Simulation summary

Formula	Functional	Remark	Lattice thermal conductivity at room temperature [W m⁻¹ K⁻¹]
Co0.82Nb0.18 glass	r²SCAN	a learned potential made the glass; this method failed its lab check	0.89
Fe0.72W0.05B0.11P0.12 glass	r²SCAN	a learned potential made the glass; this method failed its lab check	0.79